First-principles data

Crystal, Symmetry, Case, Functional, Theoretical E_gap [eV]
La3Li3O12W2, P1, -, DD-r2SCANH with spin-orbit coupling, 5.49
Al2As3In, I-4m2, with the lattice vectors of InAl2Sb3, B3LYP, 0.46